Calculated properties

HgZn2Se3 (Immm) | DFT-LDA | unit cell volume: 237.6 Å³ | number of formula units Z: 2